Simulation summary

[r2SCAN+rVV10 with HSE06 band edges] DyH2(111) on a hexagonal Si3N4(0001) substrate (remark: this method failed a lab check: a barrier's change between two metals on one substrate; 4f levels left out): Φ_Bn = 4.24 eV, Φ_Bp = 1.55 eV
[r2SCAN with HSE06 band edges] NbB2 on InP(001) (remark: this method failed a lab check: a barrier's change between two contacts on one III–V crystal; this method failed a lab check: a barrier's change between two nitrides or other such compounds on Si or Ge): Φ_Bn = 0.237 eV, Φ_Bp = 1.10 eV
[r2SCAN+rVV10 with HSE06 band edges] Zr(10-10) on a HfSe3(001) substrate (remark: this method failed a lab check: a barrier's change between two metals on one substrate): Φ_Bn = -0.0690 eV, Φ_Bp = 0.896 eV
[r2SCAN+rVV10 with HSE06 band edges] YSi(010) on an AlInAs2(100) [zincblende (110)] substrate (remark: this method failed a lab check: a barrier's change between two metals on one substrate): Φ_Bn = 0.701 eV, Φ_Bp = 0.697 eV